Calculated properties

[r2SCAN+rVV10] cubic NiCuBe₂ (Fm3̄m): conventional cell volume (Z = 4) = 145.0 Å³